Computed values

Formula & Symmetry & Theory & D(E$_F$) [per eV per atom] \\
\hline
VNiB2 & Pnma & r2SCAN meta-GGA & 0.38 \\
Ti$_2$RhPd & I4/mmm, no. 139 & r2SCAN meta-GGA & 0.87 \\
Y3NbPt12 & P4/mmm & r2SCAN meta-GGA & 0.43 \\
Mg$_9$In$_2$Bi & P4/mmm, no. 123 & r2SCAN meta-GGA & 0.38 \\
AgMnS$_2$ & P6$_3$/mmc, no. 194 & r2SCAN meta-GGA & 0.50 \\
CaMgTl$_2$ & Fm-3m, no. 225 & r2SCAN meta-GGA & 0.22 \\
Sc$_2$AgAl & Fm-3m, no. 225 & r2SCAN meta-GGA & 0.58 \\
Ta$_4$Pd$_3$Te$_{16}$ & C2/m, no. 12 & r2SCAN+rVV10 & 0.38 \\
Zr$_5$Al$_{11}$ & P4mm, no. 99 & r2SCAN meta-GGA & 0.32 \\
BaPtAg$_2$In$_4$ & R-3m, no. 166 & r2SCAN meta-GGA & 0.38 \\
La$_3$Pd$_2$Sn$_4$ & C2/m, no. 12 & r2SCAN meta-GGA & 0.49 \\
Sc2Rh5In & Pbam & r2SCAN meta-GGA & 0.72 \\
Sc$_4$PNS$_2$ & P2/m, no. 10 & r2SCAN meta-GGA & 0.34 \\
Sc4Ru3Ag & P4/mmm & r2SCAN meta-GGA & 0.47 \\
CaNi$_4$Au$_8$ & I4/mmm, no. 139 & r2SCAN meta-GGA & 0.58 \\
Y$_4$SnSeS$_2$ & P2/m, no. 10 & r2SCAN meta-GGA & 0.34 \\
PtAlTe$_4$ & C2/m, no. 12 & r2SCAN+rVV10 & 0.37 \\
TiTa2Pt & P42/mmc & r2SCAN meta-GGA & 0.43 \\
CoIr$_3$ & P-6m2, no. 187 & r2SCAN meta-GGA & 0.91 \\
PdCuZn & I4mm, no. 107 & r2SCAN meta-GGA & 0.36 \\
IrAlSi & Pmn2$_1$, no. 31 & r2SCAN meta-GGA & 0.29 \\
La$_2$InGa$_2$ & C2/m, no. 12 & r2SCAN meta-GGA & 0.37 \\
La$_4$Sn & Imma, no. 74 & r2SCAN meta-GGA & 1.17 \\
Sr$_2$Ag$_2$Sn$_3$ & C2/m, no. 12 & r2SCAN meta-GGA & 0.48 \\
Cr2SnV3(PO4)6 & P1 & r2SCAN+U & 0.27 \\
LaRh$_3$GeB & Cmcm, no. 63 & r2SCAN meta-GGA & 0.28 \\
Pd$_{13}$Bi$_3$ & Amm2, no. 38 & r2SCAN meta-GGA & 0.41 \\
Ca$_3$Ir$_2$As$_3$ & Cmcm, no. 63 & r2SCAN meta-GGA & 0.46 \\
TaCoRu & P6$_3$/mmc, no. 194 & r2SCAN meta-GGA & 0.61 \\
MnPt$_3$Ga & C2/c, no. 15 & r2SCAN meta-GGA & 0.35 \\
SrAu$_2$Bi$_3$ & C2/m, no. 12 & r2SCAN+rVV10 & 0.57 \\
TiIrCuZn & F-43m & r2SCAN meta-GGA & 0.60 \\